formula & symmetry & method & plasma frequency anisotropy (ωp,max − ωp,min) [eV] \\
\hline
Y3Mg3RuCl & P4/nmm, #129 & r2SCAN+rVV10 & 3.18 \\